Computed values

At the r2SCAN with HSE06 band edges level, interstitial H in MgZnO2 (P3m1) (in the growth that favours it most) (remark: further charges may be stable) shows a formation energy ΔE_f with the Fermi level at the center of the bandgap of 0.82 eV.